DFT results

compound & space group & case & method & remark & result \\
\hline
AlInO3 & No. 194 & point defect H_{i} & hybrid DFT (HSE06) & - & (+1/-1) thermodynamic transition level above the valence band edge 3.74 eV; (+1/-1) thermodynamic transition level below the conduction band edge 0.31 eV \\
GaBeCuSe3 & No. 8 & vanadium replacing Cu & hybrid DFT (HSE06) & - & (+1/0) thermodynamic transition level above the valence band edge 1.44 eV; (+1/0) thermodynamic transition level below the conduction band edge 0.35 eV \\
Mg4Te3S & Pmn21 & interstitial H & hybrid DFT (HSE06) & - & (+1/-1) thermodynamic transition level above the valence band edge 1.48 eV; (+1/-1) thermodynamic transition level below the conduction band edge 1.85 eV \\
monoclinic ZrO2 & P21/c & Ga on Zr's site next to Hf on Zr's site & hybrid DFT (HSE06) & - & (0/-1) thermodynamic transition level above the valence band edge 0.78 eV; (0/-1) thermodynamic transition level below the conduction band edge 4.43 eV \\
Al17O21N3 & P1 & Al vacancy, site 1a at 0.0 1.0 0.51 & r2SCAN with HSE06 band edges & further charges may be stable & (-2/-3) thermodynamic transition level above the valence band edge 2.67 eV; (-2/-3) thermodynamic transition level below the conduction band edge 3.20 eV \\
W2MoSe6 & P-6m2 & W vacancy & r2SCAN+rVV10 with HSE06 band edges & - & (0/-1) thermodynamic transition level above the valence band edge 0.65 eV; (0/-1) thermodynamic transition level below the conduction band edge 0.88 eV; (-1/-2) thermodynamic transition level above the valence band edge 0.95 eV; (-1/-2) thermodynamic transition level below the conduction band edge 0.58 eV \\
HfSiO4 & No. 141 & nearest-neighbor Al_{Si}–Y_{Hf} pair & PBE0 & the host may rearrange around Al_Si–Y_Hf(+1) & (+1/-1) thermodynamic transition level above the valence band edge 0.85 eV \\
sapphire (Al2O3) & - & point defect F_{O} & hybrid DFT (HSE06) & - & (+1/-1) thermodynamic transition level above the valence band edge 7.52 eV; (+1/-1) thermodynamic transition level below the conduction band edge 0.59 eV \\
K2OHBr & No. 11 & point defect F_{O} & r2SCAN with HSE06 band edges & - & (+1/-1) thermodynamic transition level above the valence band edge 3.69 eV; (+1/-1) thermodynamic transition level below the conduction band edge 1.48 eV \\
ordered Hg0.25Cd0.75Se & No. 31 & point defect Se_{i} & hybrid DFT (HSE06) & - & (+2/+1) thermodynamic transition level above the valence band edge 0.36 eV; (+2/+1) thermodynamic transition level below the conduction band edge 0.77 eV; (+1/0) thermodynamic transition level above the valence band edge 0.42 eV; (+1/0) thermodynamic transition level below the conduction band edge 0.72 eV \\
MgHgZn2S4 & I-42m & Mg vacancy & DD-RSH-CAM & - & (+2/0) thermodynamic transition level above the valence band edge 1.19 eV; (+2/0) thermodynamic transition level below the conduction band edge 2.11 eV; (0/-2) thermodynamic transition level above the valence band edge 1.68 eV; (0/-2) thermodynamic transition level below the conduction band edge 1.62 eV \\
ZnMg2P2 & No. 156 & point defect Co_{Mg}, site 1a at 0 0 0 & hybrid DFT (HSE06) & - & (0/-1) thermodynamic transition level above the valence band edge 1.16 eV; (0/-1) thermodynamic transition level below the conduction band edge 0.49 eV \\
AlGaSrS4 & No. 125 & point defect v_{Al} & r2SCAN with HSE06 band edges & further charges may be stable & (+3/+2) thermodynamic transition level above the valence band edge 0.15 eV; (+3/+2) thermodynamic transition level below the conduction band edge 3.60 eV; (+2/+1) thermodynamic transition level above the valence band edge 0.74 eV; (+2/+1) thermodynamic transition level below the conduction band edge 3.01 eV; (+1/-1) thermodynamic transition level above the valence band edge 1.64 eV; (+1/-1) thermodynamic transition level below the conduction band edge 2.10 eV \\
NaLuS2 & R-3m & interstitial S & r2SCAN with HSE06 band edges & - & (+2/+1) thermodynamic transition level above the valence band edge 0.15 eV; (+2/+1) thermodynamic transition level below the conduction band edge 3.13 eV; (+1/0) thermodynamic transition level above the valence band edge 0.50 eV; (+1/0) thermodynamic transition level below the conduction band edge 2.78 eV; (0/-2) thermodynamic transition level above the valence band edge 3.11 eV; (0/-2) thermodynamic transition level below the conduction band edge 0.17 eV \\
SrWON2 & P1 & La on Sr's site, site 1a at 0.74 0.77 0.75 & hybrid DFT (HSE06) & - & (+1/0) thermodynamic transition level above the valence band edge 1.41 eV; (+1/0) thermodynamic transition level below the conduction band edge 0.00 eV \\
inverse spinel SnZn2O4 & No. 74 & point defect O_{i} & r2SCAN with HSE06 band edges & - & (+1/0) thermodynamic transition level above the valence band edge 1.11 eV; (+1/0) thermodynamic transition level below the conduction band edge 1.70 eV \\
Al2SiO5 & Pnnm & N on O's site, site 4g at 0.42 0.64 0 & hybrid DFT (HSE06) & - & (+2/+1) thermodynamic transition level above the valence band edge 0.95 eV; (+2/+1) thermodynamic transition level below the conduction band edge 5.88 eV; (+1/0) thermodynamic transition level above the valence band edge 1.11 eV; (+1/0) thermodynamic transition level below the conduction band edge 5.71 eV; (0/-1) thermodynamic transition level above the valence band edge 2.71 eV; (0/-1) thermodynamic transition level below the conduction band edge 4.12 eV \\
MgP2 & No. 96 & point defect H_{i} & r2SCAN with HSE06 band edges & - & (+1/-1) thermodynamic transition level above the valence band edge 1.27 eV; (+1/-1) thermodynamic transition level below the conduction band edge 0.89 eV \\
HfZrO4 & P21 & Ce on Zr's site & hybrid DFT (HSE06) & - & (0/-1) thermodynamic transition level above the valence band edge 3.37 eV; (0/-1) thermodynamic transition level below the conduction band edge 2.37 eV; (-1/-2) thermodynamic transition level above the valence band edge 5.61 eV; (-1/-2) thermodynamic transition level below the conduction band edge 0.13 eV \\
La4SiO8 & No. 62 & point defect Nd_{La}, site 4c at 0.01 0.25 0.01 & hybrid DFT (HSE06) & 4f levels left out & (0/-1) thermodynamic transition level above the valence band edge 5.19 eV; (0/-1) thermodynamic transition level below the conduction band edge 0.51 eV \\
BiTlS2 & No. 166 & point defect H_{i} & hybrid DFT (HSE06) & - & (+1/0) thermodynamic transition level above the valence band edge 0.83 eV; (+1/0) thermodynamic transition level below the conduction band edge 0.00 eV \\
GaInO3 & No. 148 & point defect O_{i} & r2SCAN with HSE06 band edges & - & (0/-2) thermodynamic transition level above the valence band edge 3.21 eV; (0/-2) thermodynamic transition level below the conduction band edge 0.21 eV \\
calcite-type InBO3 & R-3c & interstitial In & hybrid DFT (HSE06) & further charges may be stable & (+3/+2) thermodynamic transition level above the valence band edge 3.11 eV; (+3/+2) thermodynamic transition level below the conduction band edge 1.59 eV; (+2/+1) thermodynamic transition level above the valence band edge 3.18 eV; (+2/+1) thermodynamic transition level below the conduction band edge 1.52 eV \\
CdAg2SiTeSe3 & No. 8 & point defect H_{i} & r2SCAN+rVV10 with HSE06 band edges & - & (+1/-1) thermodynamic transition level above the valence band edge 0.77 eV; (+1/-1) thermodynamic transition level below the conduction band edge 0.44 eV \\